Calculated properties

| crystal | space group | theory | result |
|---|---|---|---|
| Bi3SbSe8Tl4 | R-3m | r²SCAN+rVV10 | volume 29.2 Å³ per atom |
| SmBi2O4Cl | P4/mmm | r²SCAN | rms displacement at 298 K (Cl, c) 0.139 Å; rms displacement at 298 K (Cl, perpendicular to c) 0.136 Å |
| CrO10Si4 | P-1 | HSE | sizes of the largest moments within atomic spheres (Cr) 1.57 μB |
| Ge7Rh12Y2 | P-6 | r²SCAN | theoretical band gap 0.00 eV |